Computed values

TlTmS2 [R-3m] (evaluated at temperature T = 300 K) was studied in r²SCAN+rVV10, where its κL ∥ a (within one 100 nm grain) equals 1.9 W/m·K, its phonon thermal conductivity in the b direction inside one 100 nm grain equals 1.9 W/m·K and its κL ∥ c (within one 100 nm grain) equals 0.87 W/m·K.
Within r²SCAN+rVV10 with HSE06 band edges, an ilmenite-type CaSnO3(01-12)/Si(110) heterostructure is found to have a valence band offset ΔEv (positive if lower in the substrate) of -3.46 eV and a conduction band offset ΔEc (positive if lower in the substrate) of 0.23 eV.
Within r²SCAN+SOC, CoPt2Zn [Cmmm] is found to have an orbital magnetic moment of cobalt with spins along the b axis of 0.099 μ_B.
MgNiVO(PO4)2 [Pnma] was studied in r²SCAN+U, where its number of electrons in occupied 2p states per O atom equals 5.1 and its DOS-weighted average of E − E_VBM over occupied O 2p states equals -4.08 eV.
Within HSE06+BSE, C6H6N4O2 [P-1] (+1.5% biaxial strain in the (001) plane) is found to have an Eb (lowest direct exciton) of 2.419 eV and an excitation energy of the lowest-lying bright excitonic state of 2.927 eV.
Within DFT (r2SCAN), LaGaBi2 (30-31) [P6/mmm] (remark: on (30−31), N next to La, H to Bi and La) is found to have a dissociation barrier of adsorbed NH3 (r2SCAN) of 1.11 eV, a r2SCAN E_act for surface dissociation of NH3 (gas-phase initial state) of 0.11 eV and a DFT-r2SCAN transition-state energy for bond cleavage in NH3 of 0.11 eV.
Within DFT (r2SCAN), La2Ag2Al3 [C2/m] is found to have an imaginary dielectric function ε2 (interband only) at 0.5 eV of 67, an imaginary dielectric function ε2 (interband only) at 0.75 eV of 46, an imaginary dielectric function ε2 (interband only) at 1 eV of 39, an imaginary dielectric function ε2 (interband only) at 1.25 eV of 33, an imaginary dielectric function ε2 (interband only) at 1.5 eV of 26 and an imaginary dielectric function ε2 (interband only) at 2 eV of 19.
Within r²SCAN+DMFT at 600 K with a fixed double counting, paramagnetic, FeCuSb [R3m] (double counting: fixed, bands: r2scan, kelvin: 600) is found to have a DMFT bandgap Eg in the PM phase of 0.0 eV, a maximum single-axis long-lived local moment of the paramagnetic phase from DMFT of 2.60 μ_B and a largest single-axis instantaneous local moment from dynamical mean-field theory of 2.76 μ_B.
Within DFT (r2SCAN), NaIn2I2Cl [C2/c] is found to have a direction-averaged optical dielectric constant of 5.778 and a n_avg (long-wavelength limit, mean over directions) of 2.404.
Within r²SCAN+rVV10, C4H2N5NaO [P21/c] is found to have a principal EFG component Vzz at the Na site of 0.48 ×10²¹ V/m², an EFG asymmetry parameter η at the Na site of 0.59, an abs(CQ) for Na of 1.20 MHz, a highest nuclear quadrupole resonance frequency of sodium of 0.633 MHz, a principal EFG component Vzz at the O site of -13.1 ×10²¹ V/m² and an EFG asymmetry parameter η at the O site of 0.81.
Within hybrid DFT (HSE06), CsFePuS3 [P21/m] is found to have a calculated band-gap energy of 1.35 eV.
Within r²SCAN+rVV10, HgPuO2(TeO3)2 [C2/m] is found to have a formation energy relative to the convex hull of 66 meV/atom, a cohesion energy of 4.26 eV atom⁻¹, a ρ of 7.33 g/cm3 and a DFT+SOC formation energy of -1.587 eV atom⁻¹.
Within r²SCAN+rVV10, Te3Se [P4/mmm] is found to have an unscreened Drude plasma frequency ħω_p of 10.42 eV, a minimum principal-axis bare plasma energy ħω_p,min of 10.26 eV, an energy of the lowest plasmon mode of 5.70 eV, a plasmonic FOM (−Re ε/Im ε) at 633 nm of 11, an αs (opaque sample) of 3 % and a T_vis of a 10 nm film of 27 %.
La4GeSb2Te [P2/m] was studied in r²SCAN+rVV10, where its product of resistivity and electron mean free path along the least favourable axis equals 126 ×10⁻¹⁶ Ω m².
Within DFT (r2SCAN), Hf4Fe7Ge6 [Im-3m] is found to have a density of states at the Fermi level with spin-orbit coupling of 0.45 per eV per atom.
Electrons in SrSnTe2 [P4/mmm] was studied in r²SCAN+SOC (remark: The undoped crystal's own electrons and holes change the coefficient by 10 μV/K or more up to 10¹⁸ per cm³ at 600 K and up to 10¹⁹ at 900 K, and the second set's often at heavier doping and lower temperature too. Those values hang on the gap, and on giving electrons and holes the same relaxation time. r2SCAN usually makes a gap too narrow. HSE06 gives these bands a gap of 0.50 eV), where its thermoelectric power at 300 K and a carrier density of 1e+18 cm⁻³ equals -259 μV K⁻¹, its thermoelectric power at 300 K and a carrier density of 1e+19 cm⁻³ equals -122 μV K⁻¹ and its thermoelectric power at 300 K and a carrier density of 1e+20 cm⁻³ equals -72 μV K⁻¹.